First-principles data

ordered Al0.75In1.25O3 (P1) by MACE-MPA-0 (machine-learned potential) => unit cell volume (20 atoms) 217.0 Å³, volume per atom 10.85 Å³
MgCuGaSn3As6 (P3m1) by r2SCAN+rVV10 => unit cell volume (12 atoms) 268.8 Å³
Eu4Hf3TiO12 (P4/mmm) by PBE+U => unit cell volume 274.4 Å³, number of formula units Z 1, volume per atom 13.72 Å³
Ca2AuP (Cmcm) by GGA-PBEsol => unit cell volume 408.8 Å³, number of formula units Z 4
LaPtAl (C2/m) by GGA-PBEsol => unit cell volume (Z = 4) 270.9 Å³
Ca3NiN2O (P4/mmm) by r²SCAN (remark: not the ground state) => unit cell volume (7 atoms) 104.6 Å³, volume per atom 14.95 Å³
wurtzite indium monoantimonide (P63mc) by GGA-PBE => unit cell volume (Z = 2) 146.1 Å³
Rb4PCl (P-6m2) by PW91 => unit cell volume (6 atoms) 224.0 Å³